First-principles data

When Ag2ScF5 [Immm] is calculated with PET-MAD-S 1.6 (machine-learned potential), the volume of the conventional unit cell is 230.5 Å³ and the number of formula units Z is 2. When LuCoAl [Pnma] is calculated with DFT (PBEsol), the unit cell volume (Z = 4) is 198.5 Å³. We ran rev-vdW-DF2 on diamond cubic Pb and found that its unit cell volume (8 atoms) is 344.2 Å³ and its volume per atom is 43.02 Å³. When body-centered cubic Au is calculated with DFT (r2SCAN), the volume of the conventional unit cell (2 atoms) is 35.26 Å³. We ran hybrid DFT (HSE06) on La2CdZnP2O2 [P-4m2, tetragonal] and found that its cell volume (8 atoms) is 152.7 Å³. When La3NdS4F4 [I4mm, tetragonal] is calculated with DFT (PBEsol), the unit cell volume (24 atoms) is 434.9 Å³. We ran rigid-ion Morse (force field) on MgSnO3 [C2/m] and found that its unit cell volume is 246.0 Å³ and its number of atoms in the cell is 20. When In2Ga2Al3Sb7 [I-4m2, tetragonal] is calculated with PET-OMAD-S (machine-learned potential), the unit cell volume (28 atoms) is 851.6 Å³.